Calculated properties

Al8Zr3Y (P3m1), neutral Zr antisite on the Al site (site 1 of 4), 36-atom host supercell / r2SCAN+SOC / mean density of states in a window of roughly ±0.4 eV centred on EF 0.451 states/eV per atom
AuAg3Sb4Te4 (P1), ordered, space group Cm / HSE12s / mean density of states in a window of roughly ±0.4 eV centred on EF 0.236 states/eV per atom
Ga2PtZr2 (P4/mbm) / optB88-vdW / mean density of states in a window of roughly ±0.4 eV centred on EF 0.440 states/eV per atom
ZrTi5NbN7 (Cm) / PBEsol / mean density of states in a window of roughly ±0.4 eV centred on EF 0.413 states/eV per atom
Pt10RhIr (I4/mmm) / optB86b-vdW / mean density of states in a window of roughly ±0.4 eV centred on EF 1.497 states/eV per atom
Ca2AgAl7 (P4mm), neutral Al vacancy (site 4 of 5), 40-atom cell / HSE06 / mean density of states in a window of roughly ±0.4 eV centred on EF 0.241 states/eV per atom
Ru4Ca2Ge2AsP (Amm2) / PBEsol / mean density of states in a window of roughly ±0.4 eV centred on EF 0.469 states/eV per atom / arithmetic mean of the Voigt and Reuss shear moduli 67.17 GPa / VRH Young's modulus 170.4 GPa / maximum phonon frequency at Γ (simulation cell) 385.0 1/cm / mixing energy relative to CaRu2GeAs and CaRu2GeP in the I4mm structure 0.573 meV/atom / Poisson's ratio (Hill) 0.269
Ga4Pt2RhBa (R-3m), neutral vacant Pt site, 32-atom host supercell / HSE06 / mean density of states in a window of roughly ±0.4 eV centred on EF 0.331 states/eV per atom
Ga6Y2La (P-31m), Al on the Ga site, 1/18 substitution / LDA / mean density of states in a window of roughly ±0.4 eV centred on EF 0.458 states/eV per atom
Pt3Pd3Ge8 (P2/m), P2/m-ordered, unlike-pair fraction 100% / TM / mean density of states in a window of roughly ±0.4 eV centred on EF 0.355 states/eV per atom
AuZn (P4/nmm), on the lattice of AuAl / HSEsol / mean density of states in a window of roughly ±0.4 eV centred on EF 0.292 states/eV per atom
Pd7LuCa2P3 (I-4m2) / HSE06 / mean density of states in a window of roughly ±0.4 eV centred on EF 0.275 states/eV per atom
Fe2Ca3O5Br2 (I4/mmm) / OFR2 / mean density of states in a window of roughly ±0.4 eV centred on EF 0.313 states/eV per atom / spin polarisation near the Fermi level -27.11 % / largest on-site spin moment 3.333 μB
InZnY10 (I4/mmm) / HISS / mean density of states in a window of roughly ±0.4 eV centred on EF 1.117 states/eV per atom
cubic perovskite BaMoO3 (Pm-3m) / SCAN / mean density of states in a window of roughly ±0.4 eV centred on EF 0.403 states/eV per atom
Heusler FeCo2Si, Ga on the Fe site, 1/8 substitution / BEEF-vdW / mean density of states in a window of roughly ±0.4 eV centred on EF 0.975 states/eV per atom / spin polarisation near the Fermi level -64.95 % / total spin moment per cell 40.22 μB / largest on-site spin moment 2.819 μB